With r2SCAN+rVV10, we obtain for interstitial Ag in Na2CdGe2Se6 (Cc) a V(host + one Ag atom) − V(host) of 10.9 Å³ and a net spin moment change of the simulation cell after inserting one silver atom of 0.00 μB.